rhombohedral Gd₂Co₁₇; r2SCAN meta-GGA; average interband dielectric loss factor ε″ over the 800–2500 nm band 53
FeCo₄ (space group No. 87); r2SCAN meta-GGA; theoretical density 8.70 g cm⁻³; cohesive energy 4.78 eV/atom; total density of states (TDOS) at EF 0.72 per eV per atom
LaY2Te4 (space group Cmcm); r²SCAN+rVV10; real dielectric function ε1(633 nm) 7.3; absorptive part ε2 of the complex permittivity for 633 nm light 1.0
Ti₂In (space group No. 63), (010) surface, d_slab = 14.4 Å; MS-PBEl (remark: doubtful: it includes the strain energy of another functional's geometry); surface energy σ 1.5 J/m^2
Ag₆Te₂Se (space group No. 12), free holes; r²SCAN with spin–orbit coupling (remark: The undoped crystal's own electrons and holes change the coefficient by 10 μV/K or more up to 10¹⁹ per cm³ at 300 K, up to 10²⁰ at 600 K and up to 10²⁰ at 900 K, and the second set's often at heavier doping and lower temperature too. Those values, of which some even have their sign reversed, hang on the gap, and on giving electrons and holes the same relaxation time. r2SCAN usually makes a gap too narrow. HSE06 gives these bands a gap of 0.07 eV); peak τ-scaled power factor σS²/τ at room temperature 6.1 ×10¹⁰ W/(m K² s); peak τ-scaled power factor σS²/τ at 600 K 20 ×10¹⁰ W/(m K² s); peak τ-scaled power factor σS²/τ at 900 K 41 ×10¹⁰ W/(m K² s)
BaRu₂O₆ (space group No. 162); r2SCAN meta-GGA; net spin moment 0.0 μ_B/atom
ScAl3C3 (space group P63/mmc), electrons; r²SCAN with spin–orbit coupling (remark: The undoped crystal's own electrons and holes change the coefficient by 10 μV/K or more up to 10¹⁹ per cm³ at 600 K and up to 10²⁰ at 900 K, and the second set's often at heavier doping and lower temperature too. Those values hang on the gap, and on giving electrons and holes the same relaxation time. r2SCAN usually makes a gap too narrow. HSE06 gives these bands a gap of 0.74 eV); S (900 K, doping 1e+19 cm⁻³) -144 uV/K; S (900 K, doping 1e+20 cm⁻³) -250 uV/K; S (900 K, doping 1e+21 cm⁻³) -103 uV/K
BaNiCr2O8 (space group R-3), at 600 K; r²SCAN+U; median mean free path of heat-carrying phonons 7.4 nm; median group speed of heat-conducting phonon modes 2.3 km s⁻¹; median τ of heat-carrying phonons 2.7 ps
La2Au3Zn4Al (space group P-4m2); r2SCAN meta-GGA; unscreened Drude plasma frequency ħω_p 4.78 eV; smallest principal value of unscreened ħω_p 3.37 eV; lowest plasmon energy 12.19 eV; localized surface plasmon resonance quality factor −ε1/ε2 at 633 nm 0.57; absorptance averaged over the solar spectrum in the opaque limit 34 %; visible light transmittance of a 10 nm film 34 %
PdSe₂/HfS₂ van der Waals heterostructure; r²SCAN+rVV10 with HSE06 band edges (remark: this method failed a lab check: barrier for holes); valence-band offset (bottom layer minus the top layer) -0.839 eV
La₂CuAgSi₂ (space group No. 187); r2SCAN meta-GGA; ratio of absorption cross-section to particle volume for a small sphere suspended in water at wavelengths of 400 to 700 nm 16 μm²/μm³; ratio of absorption cross-section to particle volume for a small sphere suspended in water at wavelengths of 700 to 1350 nm 5.3 μm²/μm³
Sr₃IrO₆ (space group No. 163); r2SCAN meta-GGA; net spin moment 0.0 μ_B/atom
FeIrP (space group No. 216); r2SCAN meta-GGA; 3d-projected local density of states at the Fermi level per eV per iron atom 0.97; 5d-projected local density of states at the Fermi level per eV per iridium atom 0.43; 3p-projected local density of states at the Fermi level per eV per phosphorus atom 0.14
Be₂TeSe (space group No. 122), N(Se); HSE06 hybrid DFT; (0/−1) level relative to the valence band maximum 0.10 eV; (0/−1) level's depth below the conduction band minimum 2.86 eV
NbCu₂Pt (space group No. 123); PET-MAD-S 1.6 (machine-learned potential); lowest optical phonon frequency at Γ (imaginary shown as negative) 65.65 cm^-1
Sr₀.₅Pb₀.₅Sn₀.₂₅Ti₀.₇₅O₃/SrSnO₃ interface, coherently strained to (001)-oriented SrSnO₃; a dielectric-dependent hybrid with spin–orbit coupling (remark: this method failed a lab check: barrier for electrons); conduction-band offset (second layer minus the first layer) -0.029 eV
PbCd₃Se₃Te (space group No. 25); r2SCAN meta-GGA (remark: without LO-TO splitting); top zone-centre optical mode 177 cm^-1
Ca5Cd3 (space group P4/mmm); r2SCAN meta-GGA; reflectivity (450 nm) 42 %; reflectivity (550 nm) 59 %; reflectivity (633 nm) 81 %; reflectivity (650 nm) 82 %
monoclinic zinc metasilicate pyroxene, F(O), site (0.12, 0.26, 0.13), multiplicity 8, Wyckoff letter f; r²SCAN with HSE06 band edges; luminescence band width at room temperature for capture of a hole by the defect with charge 0 0.76 eV
Hf₂VB₆ (space group No. 191); DFT (PBEsol); elastic constant C33 429.2 GPa; elastic constant C44 243.9 GPa; ν (Hill average) 0.167; longitudinal acoustic velocity (polycrystalline average) 7.773 km s⁻¹; polycrystalline transverse sound velocity 4.915 km s⁻¹; ΘD (elastic) 769.1 K
Mn₂CrSe₃S (space group No. 8), at T = 300 K; r2SCAN meta-GGA (remark: metallic, and in good metals electrons carry most of the heat; the lattice part leaves out scattering by electrons, so may be too high); κL along a in a single 100 nm grain 1.2 W m-1 K-1; lattice contribution to the thermal conductivity along b within one grain of size 100 nm 2.1 W m-1 K-1; phonon thermal conductivity in the c direction inside one 100 nm grain 1.4 W m-1 K-1
Ni₄SbAs (space group No. 74); r2SCAN meta-GGA; average volume per atom 14 A^3/atom
θ-CuAl2 (space group I4/mcm), dilute Sb solute; r2SCAN meta-GGA (remark: it replaces Al); solution energy referenced to the solute chemical potential at saturation 1.46 eV; ΔV on adding the solute 10.0 Å³ per solute atom; vacancy–solute binding energy at the most strongly binding neighbor site 0.32 eV
NbTa₂Ge₂Si₄ (space group No. 21); MACE-MPA-0 (machine-learned potential); lowest optical phonon frequency at Γ (imaginary shown as negative) 113.6 cm^-1